First-principles data

We ran r2SCAN with HSE06 band edges on a substitutional aluminum impurity at the silicon site in H-type La₂Si₂O₇ (Wyckoff site 2i, x = 0.16, y = 0.19, z = 0.41) and found that its emission linewidth at 300 K for electron capture by the 0 charge state is 0.71 eV.

When Sc₂CaO₄ in #62 (uniaxial strain ε = +4.5% along [010]) is calculated with DFT-HSE06, the calculated minimum direct band gap is 5.198 eV.

When BiZrSc in #139 (-4.5% biaxial (110) strain at constant perpendicular cell length) is calculated with DFT-r2SCAN, the density of states N(E) averaged over approximately EF ± 0.2 eV is 0.944 states/eV per atom, the total energy per atom referenced to zero strain is 70.42 meV/atom and the half-trace of the in-plane stress tensor (compression negative) is -11.52 GPa.

When Ba3NbAs3O in Pnma (at 600 K) is calculated with r2SCAN+rVV10, the cutoff frequency for 50% of the phonon heat transport is 33 cm-1 and the cutoff frequency for 90% of the phonon heat transport is 76 cm-1.